Computed values

DFT-PBEsol run on rhombohedral Sc4B4CO (R3m, no. 160) finished: net magnetic moment = 0.00 μB/formula unit
r²SCAN+rVV10 run on monoclinic Tl5USe4 (C2/m, no. 12) finished: net magnetic moment = 0.00 μB/formula unit
DFT (r2SCAN) run on orthorhombic BaSc2Se4 (Cmcm, no. 63) finished: net magnetic moment = 0.00 μB/formula unit
DFT (r2SCAN) run on triclinic LiLu3O5 (P-1, no. 2) finished: net magnetic moment = 0.00 μB/formula unit
PBE+U run on orthorhombic NaMnGeO4 (Cmcm, no. 63) (remark: another spin order may be lower) finished: net magnetic moment = 4.00 μB/formula unit
r²SCAN+rVV10 run on cubic AgHf2Se4 (Fd-3m, no. 227) finished: net magnetic moment = 0.00 μB/formula unit
DFT (r2SCAN) run on monoclinic CrCo3As4 (Pm, no. 6) finished: net magnetic moment = 0.00 μB/formula unit
r²SCAN+U+rVV10 run on cubic Rb2CrCl6 (Fm-3m, no. 225) finished: net magnetic moment = 2.00 μB/formula unit
rVV10 run on tetragonal MnPt5Zn4 (P4/mmm, no. 123) (remark: other calculations of this phase find no net moment) finished: net magnetic moment = 4.31 μB/formula unit
r²SCAN+rVV10 run on triclinic Li3Mg2Al7Sb4Te8 (P1, no. 1) finished: net magnetic moment = 0.00 μB/formula unit
DFT (r2SCAN) run on monoclinic BaCl2·2H2O (P21/c, no. 14) finished: net magnetic moment = 0.00 μB/formula unit
DFT (r2SCAN) run on tetragonal RhPt3 (I4/mmm, no. 139) finished: net magnetic moment = 2.11 μB/formula unit
MVS run on triclinic FeN4 (P-1, no. 2) finished: net magnetic moment = 0.00 μB/formula unit
r²SCAN+rVV10 run on orthorhombic KWSbO6 (Ima2, no. 46) finished: net magnetic moment = 0.00 μB/formula unit
DFT (r2SCAN) run on tetragonal LiEu2Cd (I4/mmm, no. 139) finished: net magnetic moment = 0.00 μB/formula unit
DFT (r2SCAN) run on orthorhombic K2MnSi2O6 (C2221, no. 20) (remark: another spin order may be lower) finished: net magnetic moment = 4.99 μB/formula unit
N12 run on rhombohedral Ti2Co3Ag2 (R3m, no. 160) (remark: another spin order may be lower) finished: net magnetic moment = 3.01 μB/formula unit
r²SCAN+rVV10 run on tetragonal Y2NiBi4 (P4/nmm, no. 129) finished: net magnetic moment = 0.00 μB/formula unit
DFT (LDA) run on brucite-type H2NiO2 (remark: other calculations of this phase find no net moment) finished: net magnetic moment = 2.0 μB/formula unit
DFT (r2SCAN) run on monoclinic Ba4Ge3O10 (P2/c, no. 13) finished: net magnetic moment = 0.00 μB/formula unit
DFT (r2SCAN) run on rhombohedral AgFeMn2O6 (R3, no. 146) (remark: another spin order may be lower) finished: net magnetic moment = 1.0 μB/formula unit
r²SCANh run on tetragonal MgZnS2 (I-42d, no. 122) finished: net magnetic moment = 0.00 μB/formula unit
r²SCAN+rVV10 run on monoclinic AgTiNbO5 (Cm, no. 8) finished: net magnetic moment = 0.00 μB/formula unit
DFT (r2SCAN) run on tetragonal MgCoRh2C (P4/mmm, no. 123) finished: net magnetic moment = 0.00 μB/formula unit